DFT results

1. LaCuZnAs$_2$ (space group P3m1): r2SCAN meta-GGA ε$_∞$ (r2SCAN) 17.22
2. L10 TiGa (space group P4/mmm): DFT (PBEsol) intrinsic resistivity at 300 K 15.6 uOhm cm
3. CoHf$_2$Te$_2$ (space group P6$_3$/mmc): r2SCAN+rVV10 formation energy per atom -0.32 eV atom⁻¹
4. CsBrF (space group I4/mmm): r2SCAN+rVV10 frequency of the highest optical mode at q = 0 neglecting LO–TO splitting 279 cm⁻¹, dominant Raman peak position (120–400 cm⁻¹ window) 236 cm⁻¹, Raman efficiency of the most intense line between 120 and 400 cm⁻¹ 815.3 10⁻⁹ per cm and steradian, total Raman dS/dΩ (non-LO modes, 120–400 cm⁻¹) 988.1 10⁻⁹ per cm and steradian, integrated intensity of the strongest Raman peak between 120 and 400 cm⁻¹ relative to the whole spectrum 68 %
5. TiRuRhIn (space group P4/mmm): r2SCAN meta-GGA volume 15.4 A^3/atom
6. PtBeZn (space group P6$_3$/mmc): r2SCAN meta-GGA calculated band gap 0.00 eV
7. ordered ThSe$_{1.5}$S$_{0.5}$ (space group P2$_1$): HSE06 hybrid DFT calculated E$_g$^dir 2.61 eV
8. In$_2$Sn$_{17}$ (space group P1): r2SCAN+rVV10 static k value 24.9
9. CsSn$_2$IrS$_6$ (space group C2/m): DFT (PBE) magnetic moment 0.00 μ_B/atom
10. NaCuSi (space group P63/mmc): DFT (PBEsol) calculated band gap 0.00 eV
11. BAlN2 (space group P-4m2): WC calculated band gap 2.97 eV
12. LaZn (space group Pm$\bar{3}$m), -0.5% (110) biaxial strain: LDA (VWN) calculated band gap 0.00 eV [experimental value: unstrained LaZn (B2, Pm-3m): band gap 0 eV (a metal, no gap)]